Calculated properties

| Formula | Symmetry | Theory | Result |
|---|---|---|---|
| Sn3GeO8 | #71 | PET-OMat-S (machine-learned potential) | unit cell volume 285.9 Å³; number of formula units Z 2 |
| NaHTe | #11 | AM05 | unit cell volume 144.7 Å³; number of atoms in the cell 6 |
| Ga3Al3AsSb5 | #8 | DFT (LDA) | unit cell volume 650.6 Å³; number of formula units Z 2 |
| bcc copper | - | DFT (LDA) | unit cell volume 21.88 Å³; number of atoms in the cell 2; volume per atom 10.94 Å³ |
| K2LiMoO3F3 | #146 | DFT-PBEsol | unit cell volume (hexagonal axes, Z = 3) 449.8 Å³ |
| YMn6Sn5Ge | P-6m2 | DFT-PBE | unit cell volume (13 atoms) 224.8 Å³ |
| Mo4SSe6Te | Pm | DFT (LDA) | unit cell volume (12 atoms) 238.1 Å³; volume per atom 19.84 Å³ |
| MgNi2O3 | #139 | DFT (r2SCAN) | unit cell volume (12 atoms) 109.1 Å³ |